Fe3RuPt4 [I4/mmm] / r²SCAN (remark: not the ground state; doubtful: the cell and its end members may not have kept one structure) / energy of mixing ΔE_mix (reference states: FePt and RuPt, both in space group P4/mmm): -10.67 meV/atom